Calculations on conduction-band electrons in Sb4O5Br2 (space group P2_1/c) with HSE06 with spin–orbit coupling yield a thermoelectric power (TEP) at 900 K with doping of 1e+18 per cubic centimetre of -662 μV K⁻¹, a thermoelectric power (TEP) at 900 K with doping of 1e+19 per cubic centimetre of -465 μV K⁻¹, a thermoelectric power (TEP) at 900 K with doping of 1e+20 per cubic centimetre of -276 μV K⁻¹ and a thermoelectric power (TEP) at 900 K with doping of 1e+21 per cubic centimetre of -122 μV K⁻¹.
With HSE06 with spin–orbit coupling, we obtain for conduction-band electrons in BaPt4As6 (space group C2/c) a thermoelectric power (TEP) at 900 K with doping of 1e+18 per cubic centimetre of -228 μV K⁻¹, a thermoelectric power (TEP) at 900 K with doping of 1e+19 per cubic centimetre of -345 μV K⁻¹, a thermoelectric power (TEP) at 900 K with doping of 1e+20 per cubic centimetre of -176 μV K⁻¹ and a thermoelectric power (TEP) at 900 K with doping of 1e+21 per cubic centimetre of -63 μV K⁻¹.
Calculations on conduction-band electrons in Ga7S10 (space group R32) with r2SCAN with spin–orbit coupling yield a thermoelectric power (TEP) at 900 K with doping of 1e+18 per cubic centimetre of -713 μV K⁻¹, a thermoelectric power (TEP) at 900 K with doping of 1e+19 per cubic centimetre of -515 μV K⁻¹, a thermoelectric power (TEP) at 900 K with doping of 1e+20 per cubic centimetre of -317 μV K⁻¹ and a thermoelectric power (TEP) at 900 K with doping of 1e+21 per cubic centimetre of -124 μV K⁻¹.
Calculations on conduction-band electrons in LiBaAs (space group P-6m2) with r2SCAN with spin–orbit coupling (remark: The undoped crystal's own electrons and holes change the coefficient by 10 μV/K or more up to 10¹⁸ per cm³ at 900 K, and the second set's often at heavier doping and lower temperature too. Those values hang on the gap, and on giving electrons and holes the same relaxation time. r2SCAN usually makes a gap too narrow. HSE06 gives these bands a gap of 1.20 eV) yield a thermoelectric power (TEP) at 900 K with doping of 1e+18 per cubic centimetre of -594 μV K⁻¹, a thermoelectric power (TEP) at 900 K with doping of 1e+19 per cubic centimetre of -444 μV K⁻¹, a thermoelectric power (TEP) at 900 K with doping of 1e+20 per cubic centimetre of -281 μV K⁻¹ and a thermoelectric power (TEP) at 900 K with doping of 1e+21 per cubic centimetre of -184 μV K⁻¹.
With HSE06 with spin–orbit coupling, we obtain for conduction-band electrons in monoclinic zinc diarsenide a thermoelectric power (TEP) at 900 K with doping of 1e+18 per cubic centimetre of -506 μV K⁻¹, a thermoelectric power (TEP) at 900 K with doping of 1e+19 per cubic centimetre of -340 μV K⁻¹, a thermoelectric power (TEP) at 900 K with doping of 1e+20 per cubic centimetre of -202 μV K⁻¹ and a thermoelectric power (TEP) at 900 K with doping of 1e+21 per cubic centimetre of -93 μV K⁻¹.
Calculations on conduction-band electrons in orthorhombic calcium zirconium oxide with HSE06 with spin–orbit coupling yield a thermoelectric power (TEP) at 900 K with doping of 1e+18 per cubic centimetre of -723 μV K⁻¹, a thermoelectric power (TEP) at 900 K with doping of 1e+19 per cubic centimetre of -525 μV K⁻¹, a thermoelectric power (TEP) at 900 K with doping of 1e+20 per cubic centimetre of -335 μV K⁻¹ and a thermoelectric power (TEP) at 900 K with doping of 1e+21 per cubic centimetre of -175 μV K⁻¹.
Calculations on conduction-band electrons in Sr2Ti6O11N2 (space group Cm) with r2SCAN with spin–orbit coupling yield a thermoelectric power (TEP) at 900 K with doping of 1e+18 per cubic centimetre of -775 μV K⁻¹, a thermoelectric power (TEP) at 900 K with doping of 1e+19 per cubic centimetre of -576 μV K⁻¹, a thermoelectric power (TEP) at 900 K with doping of 1e+20 per cubic centimetre of -378 μV K⁻¹ and a thermoelectric power (TEP) at 900 K with doping of 1e+21 per cubic centimetre of -185 μV K⁻¹.
With HSE06 with spin–orbit coupling, we obtain for holes in kieserite-type MgSeO4·H2O a thermoelectric power (TEP) at 900 K with doping of 1e+18 per cubic centimetre of 824 μV K⁻¹, a thermoelectric power (TEP) at 900 K with doping of 1e+19 per cubic centimetre of 626 μV K⁻¹, a thermoelectric power (TEP) at 900 K with doping of 1e+20 per cubic centimetre of 428 μV K⁻¹ and a thermoelectric power (TEP) at 900 K with doping of 1e+21 per cubic centimetre of 236 μV K⁻¹.
Calculations on holes in Sr2ZnO3 (space group Pnma) with r2SCAN with spin–orbit coupling yield a thermoelectric power (TEP) at 900 K with doping of 1e+18 per cubic centimetre of 839 μV K⁻¹, a thermoelectric power (TEP) at 900 K with doping of 1e+19 per cubic centimetre of 641 μV K⁻¹, a thermoelectric power (TEP) at 900 K with doping of 1e+20 per cubic centimetre of 443 μV K⁻¹ and a thermoelectric power (TEP) at 900 K with doping of 1e+21 per cubic centimetre of 251 μV K⁻¹.
Calculations on holes in TlBS2 (space group R-3m) with r2SCAN with spin–orbit coupling yield a thermoelectric power (TEP) at 900 K with doping of 1e+18 per cubic centimetre of 797 μV K⁻¹, a thermoelectric power (TEP) at 900 K with doping of 1e+19 per cubic centimetre of 598 μV K⁻¹, a thermoelectric power (TEP) at 900 K with doping of 1e+20 per cubic centimetre of 400 μV K⁻¹ and a thermoelectric power (TEP) at 900 K with doping of 1e+21 per cubic centimetre of 201 μV K⁻¹.
Calculations on conduction-band electrons in Li2Sb (space group P-62c) with r2SCAN with spin–orbit coupling (remark: The undoped crystal's own electrons and holes change the coefficient by 10 μV/K or more up to 10²¹ per cm³ at 300 K, up to 10²⁰ at 600 K and up to 10²⁰ at 900 K, and the second set's often at heavier doping and lower temperature too. Those values, of which some even have their sign reversed, hang on the overlap, and on giving electrons and holes the same relaxation time. r2SCAN can close a real gap. HSE06 gives these bands no gap) yield a thermoelectric power (TEP) at 900 K with doping of 1e+18 per cubic centimetre of -11 μV K⁻¹, a thermoelectric power (TEP) at 900 K with doping of 1e+19 per cubic centimetre of -12 μV K⁻¹, a thermoelectric power (TEP) at 900 K with doping of 1e+20 per cubic centimetre of -13 μV K⁻¹ and a thermoelectric power (TEP) at 900 K with doping of 1e+21 per cubic centimetre of -38 μV K⁻¹.
Calculations on holes in K3PtH5 (space group P4/mbm) with r2SCAN with spin–orbit coupling yield a thermoelectric power (TEP) at 900 K with doping of 1e+18 per cubic centimetre of 815 μV K⁻¹, a thermoelectric power (TEP) at 900 K with doping of 1e+19 per cubic centimetre of 617 μV K⁻¹, a thermoelectric power (TEP) at 900 K with doping of 1e+20 per cubic centimetre of 420 μV K⁻¹ and a thermoelectric power (TEP) at 900 K with doping of 1e+21 per cubic centimetre of 233 μV K⁻¹.
Calculations on electrons in InB5O8(OH)2 (space group C2) with HSE06 with spin–orbit coupling yield a thermoelectric power (TEP) at 900 K with doping of 1e+18 per cubic centimetre of -689 μV K⁻¹, a thermoelectric power (TEP) at 900 K with doping of 1e+19 per cubic centimetre of -491 μV K⁻¹, a thermoelectric power (TEP) at 900 K with doping of 1e+20 per cubic centimetre of -295 μV K⁻¹ and a thermoelectric power (TEP) at 900 K with doping of 1e+21 per cubic centimetre of -114 μV K⁻¹.
With r2SCAN with spin–orbit coupling, we obtain for conduction-band electrons in GaSbS3 (space group Pnma) a thermoelectric power (TEP) at 900 K with doping of 1e+18 per cubic centimetre of -609 μV K⁻¹, a thermoelectric power (TEP) at 900 K with doping of 1e+19 per cubic centimetre of -412 μV K⁻¹, a thermoelectric power (TEP) at 900 K with doping of 1e+20 per cubic centimetre of -223 μV K⁻¹ and a thermoelectric power (TEP) at 900 K with doping of 1e+21 per cubic centimetre of -79 μV K⁻¹.
Calculations on conduction-band electrons in magnesium thioaluminate (MgAl2S4) (space group R-3m) with HSE06 with spin–orbit coupling yield a thermoelectric power (TEP) at 900 K with doping of 1e+18 per cubic centimetre of -713 μV K⁻¹, a thermoelectric power (TEP) at 900 K with doping of 1e+19 per cubic centimetre of -515 μV K⁻¹, a thermoelectric power (TEP) at 900 K with doping of 1e+20 per cubic centimetre of -319 μV K⁻¹ and a thermoelectric power (TEP) at 900 K with doping of 1e+21 per cubic centimetre of -139 μV K⁻¹.
With HSE06 with spin–orbit coupling, we obtain for holes in hafnium silicon selenide (HfSiSe) (space group P4/nmm) a thermoelectric power (TEP) at 900 K with doping of 1e+20 per cubic centimetre of -2 μV K⁻¹ and a thermoelectric power (TEP) at 900 K with doping of 1e+21 per cubic centimetre of 10 μV K⁻¹.